Computed values

| Crystal | Space group | Functional | Remark | Result |
|---|---|---|---|---|
| Bi$_2$Ba$_3$Se$_6$ | C2/m, No. 12 | r2SCAN shifted to the HSE06 gap + SOC | - | calculated offset of the absorption onset above the band gap 0.40 eV; threshold energy for direct absorption of 10 per micrometer 2.07 eV; direct optical absorption coefficient α at λ = 589 nm 11 per μm; limiting efficiency of a 0.5-micrometre-thick solar cell based on the direct absorption spectrum 21.2 % |
| Li2Mn3PuS6 | C2/m | r2SCAN shifted to the HSE06 gap | - | calculated offset of the absorption onset above the band gap 0.10 eV; threshold energy for direct absorption of 10 per micrometer 1.51 eV; direct optical absorption coefficient α at λ = 589 nm 39 per μm; limiting efficiency of a 0.5-micrometre-thick solar cell based on the direct absorption spectrum 29.7 % |
| C$_{16}$H$_{11}$N$_3$ | P-1, No. 2 | r2SCAN+rVV10 shifted to the HSE06 gap | - | calculated offset of the absorption onset above the band gap 0.05 eV; threshold energy for direct absorption of 10 per micrometer 2.84 eV; direct optical absorption coefficient α at λ = 589 nm 0.00 per μm; limiting efficiency of a 0.5-micrometre-thick solar cell based on the direct absorption spectrum 10.2 % |
| ordered TlIn$_{0.5}$Ga$_{0.5}$Se$_2$ | I-4, No. 82 | r2SCAN+rVV10 shifted to the HSE06 gap | - | calculated offset of the absorption onset above the band gap 0.29 eV; threshold energy for direct absorption of 10 per micrometer 2.78 eV; direct optical absorption coefficient α at λ = 589 nm 0.00 per μm; limiting efficiency of a 0.5-micrometre-thick solar cell based on the direct absorption spectrum 9.2 % |
| C$_{21}$H$_{12}$OS$_2$ | P2/c, No. 13 | r2SCAN+rVV10 shifted to the HSE06 gap | - | calculated offset of the absorption onset above the band gap 0.08 eV; threshold energy for direct absorption of 10 per micrometer 3.06 eV; limiting efficiency of a 0.5-micrometre-thick solar cell based on the direct absorption spectrum 26.0 % |
| V$_2$NpLi$_3$Se$_6$ | P-1, No. 2 | r2SCAN shifted to the HSE06 gap | - | calculated offset of the absorption onset above the band gap 0.13 eV; threshold energy for direct absorption of 10 per micrometer 1.48 eV; direct optical absorption coefficient α at λ = 589 nm 7.5 per μm; limiting efficiency of a 0.5-micrometre-thick solar cell based on the direct absorption spectrum 29.7 % |
| MoTlOI$_4$ | C2, No. 5 | r2SCAN+U+rVV10 shifted to the HSE06 gap | - | calculated offset of the absorption onset above the band gap 0.09 eV; threshold energy for direct absorption of 10 per micrometer 1.97 eV; direct optical absorption coefficient α at λ = 589 nm 11 per μm; limiting efficiency of a 0.5-micrometre-thick solar cell based on the direct absorption spectrum 30.2 % |
| Co$_2$LaRaO$_5$ | C2/m, No. 12 | r2SCAN+U shifted to the HSE06 gap | - | calculated offset of the absorption onset above the band gap 0.52 eV; threshold energy for direct absorption of 10 per micrometer 2.97 eV; direct optical absorption coefficient α at λ = 589 nm 0.00 per μm; limiting efficiency of a 0.5-micrometre-thick solar cell based on the direct absorption spectrum 6.0 % |
| Ag2PO3F | C2/c | r2SCAN shifted to the HSE06 gap | - | calculated offset of the absorption onset above the band gap 0.80 eV; threshold energy for direct absorption of 10 per micrometer 5.63 eV; direct optical absorption coefficient α at λ = 589 nm 0.00 per μm; limiting efficiency of a 0.5-micrometre-thick solar cell based on the direct absorption spectrum 2.3 % |
| Cu$_4$BaS$_3$ | Cmcm, No. 63 | r2SCAN shifted to the HSE06 gap | - | calculated offset of the absorption onset above the band gap 0.59 eV; threshold energy for direct absorption of 10 per micrometer 2.60 eV; direct optical absorption coefficient α at λ = 589 nm 5.2 per μm; limiting efficiency of a 0.5-micrometre-thick solar cell based on the direct absorption spectrum 17.2 % |
| NbNaOBr$_4$ | C2, No. 5 | r2SCAN+rVV10 shifted to the HSE06 gap | - | calculated offset of the absorption onset above the band gap 0.11 eV; threshold energy for direct absorption of 10 per micrometer 2.85 eV; direct optical absorption coefficient α at λ = 589 nm 0.00 per μm; limiting efficiency of a 0.5-micrometre-thick solar cell based on the direct absorption spectrum 9.0 % |
| LiTlNpS3 | Cmcm | r2SCAN shifted to the HSE06 gap | - | calculated offset of the absorption onset above the band gap 0.39 eV; threshold energy for direct absorption of 10 per micrometer 3.42 eV; direct optical absorption coefficient α at λ = 589 nm 0.00 per μm; limiting efficiency of a 0.5-micrometre-thick solar cell based on the direct absorption spectrum 13.0 % |
| ordered Rb$_{0.5}$Li$_{0.5}$PmSe$_2$ | Cmcm, No. 63 | r2SCAN+rVV10 shifted to the HSE06 gap | 4f levels left out | calculated offset of the absorption onset above the band gap 0.45 eV; threshold energy for direct absorption of 10 per micrometer 3.14 eV; direct optical absorption coefficient α at λ = 589 nm 0.00 per μm; limiting efficiency of a 0.5-micrometre-thick solar cell based on the direct absorption spectrum 8.7 % |
| VSn$_2$CsBr$_8$ | P-1, No. 2 | r2SCAN+U+rVV10 shifted to the HSE06 gap | - | calculated offset of the absorption onset above the band gap 0.17 eV; threshold energy for direct absorption of 10 per micrometer 4.29 eV; direct optical absorption coefficient α at λ = 589 nm 5.8 per μm; limiting efficiency of a 0.5-micrometre-thick solar cell based on the direct absorption spectrum 17.0 % |
| C$_{18}$H$_{12}$N$_2$O$_2$Pt | P2$_1$/c, No. 14 | r2SCAN+rVV10 shifted to the HSE06 gap | - | calculated offset of the absorption onset above the band gap 0.15 eV; threshold energy for direct absorption of 10 per micrometer 2.41 eV; direct optical absorption coefficient α at λ = 589 nm 0.00 per μm; limiting efficiency of a 0.5-micrometre-thick solar cell based on the direct absorption spectrum 10.2 % |
| BiMnRb | P4/nmm, No. 129 | r2SCAN+rVV10 shifted to the HSE06 gap | - | calculated offset of the absorption onset above the band gap 0.09 eV; threshold energy for direct absorption of 10 per micrometer 2.01 eV; direct optical absorption coefficient α at λ = 589 nm 17 per μm; limiting efficiency of a 0.5-micrometre-thick solar cell based on the direct absorption spectrum 29.4 % |
| Sr2CdBiSb | Cmc21 | r2SCAN+rVV10 shifted to the HSE06 gap | - | calculated offset of the absorption onset above the band gap 0.14 eV; threshold energy for direct absorption of 10 per micrometer 1.89 eV; direct optical absorption coefficient α at λ = 589 nm 15 per μm; limiting efficiency of a 0.5-micrometre-thick solar cell based on the direct absorption spectrum 20.7 % |
| PbTl$_2$SiO$_4$ | Pmn2$_1$, No. 31 | r2SCAN+rVV10 shifted to the HSE06 gap | - | calculated offset of the absorption onset above the band gap 0.66 eV; threshold energy for direct absorption of 10 per micrometer 3.42 eV; direct optical absorption coefficient α at λ = 589 nm 0.00 per μm; limiting efficiency of a 0.5-micrometre-thick solar cell based on the direct absorption spectrum 3.6 % |
| NiCoCm$_2$O$_6$ | R-3, No. 148 | r2SCAN+U shifted to the HSE06 gap | - | calculated offset of the absorption onset above the band gap 0.42 eV; threshold energy for direct absorption of 10 per micrometer 1.99 eV; direct optical absorption coefficient α at λ = 589 nm 47 per μm; limiting efficiency of a 0.5-micrometre-thick solar cell based on the direct absorption spectrum 17.7 % |
| SrLaBi2S6 | P21/c | r2SCAN+rVV10 shifted to the HSE06 gap | - | calculated offset of the absorption onset above the band gap 0.59 eV; threshold energy for direct absorption of 10 per micrometer 2.76 eV; direct optical absorption coefficient α at λ = 589 nm 2.9 per μm; limiting efficiency of a 0.5-micrometre-thick solar cell based on the direct absorption spectrum 14.8 % |
| Na2PaMoO6 | C2/m | r2SCAN shifted to the HSE06 gap | - | calculated offset of the absorption onset above the band gap 0.07 eV; threshold energy for direct absorption of 10 per micrometer 2.67 eV; direct optical absorption coefficient α at λ = 589 nm 3.5 per μm; limiting efficiency of a 0.5-micrometre-thick solar cell based on the direct absorption spectrum 24.9 % |
| NbIrMgO$_6$ | P4$_2$nm, No. 102 | r2SCAN shifted to the HSE06 gap | - | calculated offset of the absorption onset above the band gap 0.00 eV; threshold energy for direct absorption of 10 per micrometer 1.60 eV; direct optical absorption coefficient α at λ = 589 nm 20 per μm; limiting efficiency of a 0.5-micrometre-thick solar cell based on the direct absorption spectrum 30.8 % |
| ScY$_2$Tl$_3$Te$_6$ | C2/m, No. 12 | r2SCAN+rVV10 shifted to the HSE06 gap | - | calculated offset of the absorption onset above the band gap 1.20 eV; threshold energy for direct absorption of 10 per micrometer 2.51 eV; direct optical absorption coefficient α at λ = 589 nm 1.2 per μm; limiting efficiency of a 0.5-micrometre-thick solar cell based on the direct absorption spectrum 8.4 % |
| HgC$_{12}$N$_6$H$_8$Cl$_2$ | P-1, No. 2 | r2SCAN+rVV10 shifted to the HSE06 gap | - | calculated offset of the absorption onset above the band gap 0.03 eV; threshold energy for direct absorption of 10 per micrometer 3.94 eV; direct optical absorption coefficient α at λ = 589 nm 0.00 per μm; limiting efficiency of a 0.5-micrometre-thick solar cell based on the direct absorption spectrum 9.1 % |
| In$_2$HgNa$_2$Br$_6$ | C2/m, No. 12 | r2SCAN+rVV10 shifted to the HSE06 gap | - | calculated offset of the absorption onset above the band gap 0.32 eV; threshold energy for direct absorption of 10 per micrometer 3.79 eV; direct optical absorption coefficient α at λ = 589 nm 0.00 per μm; limiting efficiency of a 0.5-micrometre-thick solar cell based on the direct absorption spectrum 6.0 % |
| SnAs$_2$Se$_4$ | R-3m, No. 166 | r2SCAN+rVV10 shifted to the HSE06 gap | - | calculated offset of the absorption onset above the band gap 0.27 eV; threshold energy for direct absorption of 10 per micrometer 0.99 eV; direct optical absorption coefficient α at λ = 589 nm 94 per μm; limiting efficiency of a 0.5-micrometre-thick solar cell based on the direct absorption spectrum 15.1 % |
| AgMoSbO6 | P-31c | r2SCAN shifted to the HSE06 gap | - | calculated offset of the absorption onset above the band gap 0.39 eV; threshold energy for direct absorption of 10 per micrometer 2.43 eV; direct optical absorption coefficient α at λ = 589 nm 4.1 per μm; limiting efficiency of a 0.5-micrometre-thick solar cell based on the direct absorption spectrum 19.7 % |
| PuScRb$_2$Se$_4$ | P2/m, No. 10 | r2SCAN+rVV10 shifted to the HSE06 gap | - | calculated offset of the absorption onset above the band gap 0.23 eV; threshold energy for direct absorption of 10 per micrometer 2.72 eV; direct optical absorption coefficient α at λ = 589 nm 2.4 per μm; limiting efficiency of a 0.5-micrometre-thick solar cell based on the direct absorption spectrum 21.9 % |
| Bi$_2$YTl$_3$Se$_6$ | C2/m, No. 12 | r2SCAN+rVV10 shifted to the HSE06 gap | - | calculated offset of the absorption onset above the band gap 0.65 eV; threshold energy for direct absorption of 10 per micrometer 2.20 eV; direct optical absorption coefficient α at λ = 589 nm 7.6 per μm; limiting efficiency of a 0.5-micrometre-thick solar cell based on the direct absorption spectrum 15.1 % |
| Cs3NaAg2Bi2 | Pm | r2SCAN+rVV10 shifted to the HSE06 gap | - | calculated offset of the absorption onset above the band gap 0.35 eV; threshold energy for direct absorption of 10 per micrometer 1.89 eV; direct optical absorption coefficient α at λ = 589 nm 26 per μm; limiting efficiency of a 0.5-micrometre-thick solar cell based on the direct absorption spectrum 25.0 % |
| ScTaRh<sub>2</sub>Sb<sub>2</sub> | No. 31 | r2SCAN shifted to the HSE06 gap | - | calculated offset of the absorption onset above the band gap 0.76 eV; threshold energy for direct absorption of 10 per micrometer 2.19 eV; direct optical absorption coefficient α at λ = 589 nm 5.4 per μm; limiting efficiency of a 0.5-micrometre-thick solar cell based on the direct absorption spectrum 13.6 % |
| CaNi$_2$P$_4$O$_{14}$ | P1, No. 1 | r2SCAN+U shifted to the HSE06 gap | - | calculated offset of the absorption onset above the band gap 0.01 eV; threshold energy for direct absorption of 10 per micrometer 1.15 eV; direct optical absorption coefficient α at λ = 589 nm 14 per μm; limiting efficiency of a 0.5-micrometre-thick solar cell based on the direct absorption spectrum 32.9 % |